Computed values

According to r2SCAN+rVV10, Li$_2$ScTe$_4$Y [P2/m] has a ΔE(VB1–VB2) of 0.00 eV.

At the HSE06 hybrid DFT level, Ba$_2$Br$_5$ClInTl [P1] shows a calculated smallest direct gap of 4.373 eV.